Computed values

Gd1 Mg11 O36 Si12 (Pmm2); r²SCAN; cell volume (Z = 1) 502.8 Å³
Al2 Sc3 Zn4 (C2/m); r²SCAN; unit cell volume 316.1 Å³; number of formula units Z 2; volume per atom 17.56 Å³
Cu3 O6 S1 (P21); r²SCAN; volume of the conventional unit cell 222.4 Å³; number of formula units Z 2; volume per atom 11.12 Å³
FeGa3 (P42/mnm); r²SCAN; unit-cell volume (16 atoms) 248.5 Å³
In2GaTe4 (P3m1); PBE+D3(BJ); unit cell volume (7 atoms) 231.3 Å³
CsNaSn2Se5 (C2); r2SCAN+rVV10; cell volume V (36 atoms) 1094 Å³
IrSn (R-3m); OFR2; unit-cell volume (hexagonal axes) 106.0 Å³; number of atoms in the cell 6
Cl1 Na2 O6 Sc1 (R-3); MACE-MPA-0 (machine-learned potential); unit cell volume (hexagonal axes, 30 atoms) 331.8 Å³
LiZnP (F-43m); r²SCAN; unit cell volume (Z = 4) 185.8 Å³
Ca3 O8 Ta2 (I41/a); HSE; cell volume (104 atoms) 1371 Å³
Bi2 S1 Se2 (R-3m); MACE-MPA-0+D3(BJ) (machine-learned potential); volume of the unit cell (hexagonal axes, Z = 3) 408.4 Å³
Co2 Ir1 Ni3 Rh2 (Fmmm); MACE-MPA-0 (machine-learned potential); unit cell volume 398.5 Å³; number of atoms in the cell 32
Cr3Fe2Al6 (Immm); MACE-MPA-0 (machine-learned potential); volume of the unit cell 309.9 Å³; number of atoms in the cell 22; volume per atom 14.09 Å³
Cs2 Cu2 Ge1 S6 Ti1 (C2); r2SCAN+rVV10; volume of the unit cell 616.8 Å³; number of formula units Z 2; volume per atom 25.70 Å³
Ge1 Si2 (P3m1); r²SCAN; conventional cell volume (Z = 4) 250.7 Å³
Mg4IrRhGe2 (P-6m2); r2SCAN-L; unit cell volume (Z = 1) 138.7 Å³; volume per atom 17.34 Å³
silicon; GGA-PBE; cell volume (8 atoms) 164.2 Å³
Nb4 Pt1 Ta1 (P21/m); r²SCAN; cell volume V 208.2 Å³; number of formula units Z 2
Al1 Ba2 Ge4 Ni3 (C222); r²SCAN; unit cell volume (20 atoms) 415.9 Å³; volume per atom 20.80 Å³
NSe2O (P-1); HSE06+D3(BJ); cell volume (Z = 4) 303.6 Å³; volume per atom 18.98 Å³
Al1 Ni1 Si1 (P4/nmm); r²SCAN; volume of the unit cell (Z = 2) 82.80 Å³
Au1 Mn2 Zn1 (P4/mmm); GGA-PBEsol; cell volume V (Z = 1) 58.04 Å³
Sr3Mg2Cu2As4 (P-3m1); r²SCAN; cell volume V 257.8 Å³; number of formula units Z 1
Ag2 Ga1 Pd1 Y4 (R-3m); PET-OMAD-S (machine-learned potential); conventional cell volume (hexagonal axes, 24 atoms) 531.3 Å³
Co4 Ni2 Pt3 (C2/m); HSE; volume of the unit cell 240.5 Å³; number of atoms in the cell 18; volume per atom 13.36 Å³
Cs3 F4 Tl1 (R3m); r2SCAN+D3(BJ)-ATM; cell volume V (hexagonal axes, 24 atoms) 623.4 Å³
Cd2 I6 Mn1 (P-31m); optPBE-vdW; volume of the unit cell (Z = 1) 333.8 Å³; volume per atom 37.09 Å³
Mg2Cd4S2Te3Se (C2); r²SCAN; volume of the conventional unit cell 582.2 Å³; number of formula units Z 2; volume per atom 24.26 Å³
In1 S3 Y1 (Cm); HSE06+D3(BJ); unit-cell volume 243.1 Å³; number of atoms in the cell 10
L21 AuAgZn2; GGA-PBE; unit cell volume 257.6 Å³; number of formula units Z 4
dinickel boride (Pnma); r²SCAN; conventional cell volume 103.9 Å³; number of formula units Z 4
Ag1 Pd1 Zn2 (P2/m); SevenNet-0 (machine-learned potential); conventional cell volume (4 atoms) 62.82 Å³